[DD-RSH-CAM] ZrO2 in P42/nmc, V on Zr's site: transition level above valence band (-2/-3) = 6.35 eV, transition level below conduction band (-2/-3) = 0.31 eV
[r²SCAN+U] Tl2PbNiO6 in C2: largest spin moment within a sphere = 1.67 μB